## SrHgO₂ (R3̄m, no. 166)
DFT-r2SCAN results
magnetic moment: 0.00 μB/formula unit

## CdVO3 (Cmcm)
r²SCAN+U results
remark: the magnetic order is undecided
magnetic moment per formula unit: 1.0 μB

## SnGeO₄ (Cmmm, no. 65)
DFT-r2SCAN results
total spin moment per formula unit: 0.00 μB

## Ca₄ZrN₄ (P1̄, no. 2)
DFT-r2SCAN results
magnetic moment: 0.00 μB per formula unit